U$_2$AsPS$_2$ (P4/nmm), 2 + 2 superlattice by LDA (remark: doubtful: it includes the strain energy of another functional's geometry) -> E$_{form}$ -1.18 eV per atom
ordered Hf$_{0.25}$Zr$_{0.75}$O$_2$ (P$\bar{1}$) by r²SCAN -> E$_{form}$ -3.76 eV per atom
EuNi$_3$N$_3$ (R$\bar{3}$) by r²SCAN -> E$_{form}$ -0.31 eV per atom
Ni$_4$ZnSb (C2/m) by SOGGA -> E$_{form}$ -0.15 eV per atom